Calculated properties

| Formula | Space group | Method | Result |
|---|---|---|---|
| Ga2MnSi3 | No. 25 | DFT (r2SCAN) | ρ 4.36 g/cc; ΔE vs. competing phases 64 meV per atom; atomisation energy per atom 3.87 eV/atom; DOS at the Fermi level 0.22 per eV per atom |
| CrVGe2 | No. 12 | DFT (r2SCAN) | ρ 6.48 g/cc; ΔE vs. competing phases 82 meV per atom; atomisation energy per atom 4.07 eV/atom; DOS at the Fermi level 0.28 per eV per atom |
| LaRuSi3 | I4mm | DFT (PBEsol) | ρ 6.08 g/cc; ΔE vs. competing phases -14 meV per atom; DOS at the Fermi level 0.38 per eV per atom |
| Re2SiO6 | P-31m | DFT (r2SCAN) | ρ 9.96 g/cc; atomisation energy per atom 6.11 eV/atom |